When Sr₅Ag₂F₁₂ (C2/m) is calculated with r2SCAN, the ∂E_g/∂p is 4.7 meV/GPa, the computed band gap volume deformation potential is -0.22 eV, the computed direct band gap deformation potential ∂E_g,dir/∂ln V is -0.22 eV and the K is 47.7 GPa. We ran HSE06 on RbMn₅Se₈ (C2/m) and found that its computed band gap is 0.00 eV. We ran r2SCAN on Ti₂Sn (Pnma) and found that its principal EFG component V_zz at the Sn site is 8.28 ×10²¹ V/m² and its electric field gradient asymmetry η at the tin nucleus is 0.21. We ran HSE06 on neutral V_Sb (site 2 of 6) in InGaAl₂Sb₄ (Amm2) (32-atom host supercell, chemical potentials taken from the elemental phases) (remark: doubtful: it includes the strain energy of another functional's geometry) and found that its defect formation energy is 3.28 eV. When Nb₂Sn (P4₂/mnm) is calculated with r2SCAN, the bulk modulus K is 160 GPa. We ran r2SCAN+rVV10 on C₈H₁₆N₂O₄ (P2₁) and found that its energy above the hull (EAH) is 114 meV/atom, its E_coh is 4.44 eV atom⁻¹ and its density is 1.35 g/cm^3. When Mg2FeIr5B2 (P4/mbm) is calculated with r2SCAN, the largest atomic magnetic moment is 3.26 μ_B, the magnetization is 0.00 T, the magnitude of the spin polarization at the Fermi level is 0.00 % and the energy by which FM order is favored over the best competing order is -26 meV per magnetic atom. When n-type carriers in MgAsS₃ (C2/m) is calculated with r2SCAN+SOC, the Seebeck coefficient α for a doping density of 1e+18/cm³ at 600 K is -657 μV K⁻¹, the Seebeck coefficient α for a doping density of 1e+19/cm³ at 600 K is -459 μV K⁻¹, the Seebeck coefficient α for a doping density of 1e+20/cm³ at 600 K is -264 μV K⁻¹ and the Seebeck coefficient α for a doping density of 1e+21/cm³ at 600 K is -102 μV K⁻¹.